First-principles data

When Ca2MgAu3Al4 in P-4m2 is calculated with r²SCAN, the electron occupation of the 5d subshell per gold atom is 9.6, the occupied Au 5d band center relative to the Fermi level is -5.46 eV, the electron occupation of the 3p subshell per aluminum atom is 2.7 and the occupied Al 3p band center relative to the Fermi level is -2.78 eV.

When Hf6FePt2 in Amm2 is calculated with r²SCAN, the electron occupation of the 5d subshell per hafnium atom is 3.0, the occupied Hf 5d band center relative to the Fermi level is -2.12 eV, the electron occupation of the 3d subshell per iron atom is 7.0, the occupied Fe 3d band center relative to the Fermi level is -1.96 eV, the electron occupation of the 5d subshell per platinum atom is 8.8 and the occupied Pt 5d band center relative to the Fermi level is -4.06 eV.